{"compound": "orthorhombic Al4CoPr", "space_group": "Pmma", "method": "r2SCAN with spin–orbit coupling", "remark": "The undoped crystal's own electrons and holes change the coefficient by 10 μV/K or more up to 10²¹ per cm³ at 300 K, up to 10²¹ at 600 K and up to 10²¹ at 900 K, and the second set's often at heavier doping and lower temperature too. Those values, of which some even have their sign reversed, hang on the overlap, and on giving electrons and holes the same relaxation time. In the DFT code and without spin-orbit coupling, HSE06 gives these bands no gap", "intrinsic σ/τ along the a axis at 300 K [×10¹⁸ per Ω m s]": 79, "intrinsic σ/τ along the a axis at 600 K [×10¹⁸ per Ω m s]": 87, "intrinsic σ/τ along the a axis at 900 K [×10¹⁸ per Ω m s]": 94, "σ_b/τ (undoped, 300 K) [×10¹⁸ per Ω m s]": 62, "σ_b/τ (undoped, 600 K) [×10¹⁸ per Ω m s]": 69, "σ_b/τ (undoped, 900 K) [×10¹⁸ per Ω m s]": 78}
{"compound": "monoclinic Ga2CdI2Br2", "space_group": "C2/m", "method": "r2SCAN+rVV10", "nearest-neighbour Cd–Br distance [angstrom]": 2.81, "nearest-neighbour Ga–Br distance [angstrom]": 2.88, "nearest-neighbour Cd–I distance [angstrom]": 2.97}
{"compound": "bixbyite In2O3", "space_group": "Ia-3", "system": "Sn atom occupying an In lattice site neighboring a F atom occupying an O lattice site (Sn_In–F_O)", "method": "PBE0", "complex binding energy for F_O^• + Sn_In^• -> (F_O-Sn_In)^•• (isolated defects minus complex) [eV]": -0.60}
{"compound": "Lu(0001) (P63/mmc) deposited on 4H SiC(0001)B, lattice match 2", "method": "r2SCAN+rVV10", "smallest cross-interface atomic separation [angstrom]": 2.32, "interface dipole Δ [eV]": -0.677}
{"compound": "I41md NbAs(001) on P42/mnm MoO2(001)", "method": "r2SCAN+rVV10", "smallest cross-interface atomic separation [angstrom]": 2.30}
{"compound": "Ge2TeSe", "space_group": "Pm", "system": "(001) surface, ending in Ge over Se", "method": "r2SCAN+rVV10", "work function Φ [eV]": 3.63}
{"compound": "monoclinic Au3Na2KC6", "space_group": "C2/m", "method": "r2SCAN meta-GGA", "hole conductivity effective mass (directional harmonic mean) [m0]": 0.792, "G_H [GPa]": 22.00, "modulus of elasticity (Hill average) [GPa]": 56.97, "maximum phonon frequency at Γ (simulation cell) [cm⁻¹]": 2043, "Poisson's ratio (Hill)": 0.295, "aggregate compressional wave velocity V_P [km/s]": 3.839}
{"compound": "Y5SbP4", "space_group": "Immm", "system": "+2.25% shear strain between [010] and [001]", "method": "DFT (PBEsol)", "DOS within ~0.2 eV of E_F [states/eV per atom]": 0.143, "strain energy per atom [meV per atom]": 1.351, "stress in shear [GPa]": 0.826}
{"compound": "rhombohedral VK2Te3O12", "space_group": "R-3m", "method": "r2SCAN meta-GGA", "absolute local spin moment on V including SOC [μB]": 0.73}
{"compound": "rhombohedral ZrBi2CaO6", "space_group": "R3", "method": "r2SCAN shifted to the HSE06 gap", "n_∞": 2.22, "electronic part of the relative permittivity (ε_el)": 4.93, "RI at 589 nm": 2.30, "long-wavelength birefringence": 0.049, "birefringence (λ = 589 nm)": 0.060, "Abbe's number": 21}
{"compound": "AgHg2AlS4", "space_group": "I-42m", "method": "r2SCAN meta-GGA", "magnetization M [Bohr magnetons per atom]": 0.00}
{"compound": "tetragonal Ni9GeSb2", "space_group": "P4/mmm", "method": "rMS-RPBEl", "remark": "doubtful: it includes the strain energy of another functional's geometry", "E_f [eV per atom]": -0.22}